{"compound": "Heusler Ni2MnGe", "space_group": "Fm-3m", "system": "(110) surface", "method": "r2SCAN meta-GGA", "H2O adsorption energy (r2SCAN) [eV]": -0.62, "NH3 adsorption energy (r2SCAN) [eV]": -0.91, "adsorption energy of H2O relative to that of NH3 at the r²SCAN level [eV]": 0.289}